Compound & Symmetry & System & Theory & Remark & Result \\
\hline
Ca3AsCl3 & Pm-3m & C on As's site & r2SCAN+rVV10 with HSE06 band edges & - & no. of unpaired e⁻ (charge +1) 2; no. of unpaired e⁻ (charge 0) 1; no. of unpaired e⁻ (charge -1) 0.00 \\
cubic V$_{2}$HfO$_{7}$ & #205 & vacancy on the Hf sublattice & r2SCAN with HSE06 band edges & - & no. of unpaired e⁻ (charge +3) 1; no. of unpaired e⁻ (charge +1) 1; no. of unpaired e⁻ (charge 0) 0.00; no. of unpaired e⁻ (charge -1) 1; no. of unpaired e⁻ (charge -2) 0.00; no. of unpaired e⁻ (charge -4) 0.00 \\
GaCuTeSe & #9 & Fe substituting for Cu & r2SCAN+rVV10 with HSE06 band edges & - & no. of unpaired e⁻ (charge +1) 4; no. of unpaired e⁻ (charge 0) 3 \\
GaAlP2 & I-42d & Co on Ga's site & r2SCAN with HSE06 band edges & - & no. of unpaired e⁻ (charge +1) 1; no. of unpaired e⁻ (charge 0) 2; no. of unpaired e⁻ (charge -1) 3 \\
ordered LiTa$_{0.5}$Nb$_{0.5}$O$_{3}$ & #146 & antisite Nb on the Ta sublattice & r2SCAN with HSE06 band edges & further charges may be stable & no. of unpaired e⁻ (charge +4) 0.00; no. of unpaired e⁻ (charge +3) 1; no. of unpaired e⁻ (charge 0) 0.00; no. of unpaired e⁻ (charge -1) 1 \\
Ba5SnTe6 & C2/m & interstitial Te & r2SCAN+rVV10 with HSE06 band edges & further charges may be stable & no. of unpaired e⁻ (charge +4) 0.00; no. of unpaired e⁻ (charge +2) 0.00; no. of unpaired e⁻ (charge +1) 1; no. of unpaired e⁻ (charge 0) 0.00; no. of unpaired e⁻ (charge -2) 0.00 \\
α-Zn2V2O7 & C2/c & V vacancy & r2SCAN with HSE06 band edges & further charges may be stable & no. of unpaired e⁻ (charge +1) 0.00; no. of unpaired e⁻ (charge 0) 1; no. of unpaired e⁻ (charge -1) 2; no. of unpaired e⁻ (charge -2) 1; no. of unpaired e⁻ (charge -3) 0.00; no. of unpaired e⁻ (charge -5) 0.00 \\
SrSiN$_{2}$ & #14 & C substituting for N, site 4e at 0.28 0.73 0.12 & r2SCAN with HSE06 band edges & - & no. of unpaired e⁻ (charge +1) 2; no. of unpaired e⁻ (charge 0) 1; no. of unpaired e⁻ (charge -1) 0.00 \\
CaSnB$_{2}$O$_{6}$ & #148 & Al substituting for Sn & r2SCAN with HSE06 band edges & further charges may be stable & no. of unpaired e⁻ (charge 0) 1; no. of unpaired e⁻ (charge -1) 0.00 \\
WSr$_{3}$O$_{6}$ & #14 & La substituting for Sr, site 2a at 0 0 0 & r2SCAN with HSE06 band edges & further charges may be stable & no. of unpaired e⁻ (charge +1) 0.00; no. of unpaired e⁻ (charge 0) 1 \\
HgP$_{2}$ & #96 & vacancy on the Hg sublattice & r2SCAN with HSE06 band edges & further charges may be stable & no. of unpaired e⁻ (charge 0) 0.00; no. of unpaired e⁻ (charge -1) 1; no. of unpaired e⁻ (charge -2) 0.00 \\
Nb$_{2}$Se$_{9}$ & #2 & Sb substituting for Se, site 2i at 0.08 0.84 0.17 & r2SCAN+rVV10 with HSE06 band edges & further charges may be stable & no. of unpaired e⁻ (charge 0) 1; no. of unpaired e⁻ (charge -1) 0.00 \\
Li$_{3}$BO$_{3}$ & #14 & Be substituting for B & r2SCAN with HSE06 band edges & further charges may be stable & no. of unpaired e⁻ (charge 0) 1; no. of unpaired e⁻ (charge -1) 0.00 \\
α-KHF$_{2}$ & - & interstitial F & r2SCAN with HSE06 band edges & - & no. of unpaired e⁻ (charge +1) 0.00; no. of unpaired e⁻ (charge 0) 1; no. of unpaired e⁻ (charge -1) 0.00 \\
MgCaP$_{2}$O$_{7}$ & #2 & Li substituting for Ca & r2SCAN with HSE06 band edges & further charges may be stable & no. of unpaired e⁻ (charge 0) 1; no. of unpaired e⁻ (charge -1) 0.00 \\
4H-SiC & P63mc & Be on Si's site, site 2b at 1/3 2/3 0.25 & r2SCAN with HSE06 band edges & further charges may be stable & no. of unpaired e⁻ (charge -1) 1; no. of unpaired e⁻ (charge -2) 0.00 \\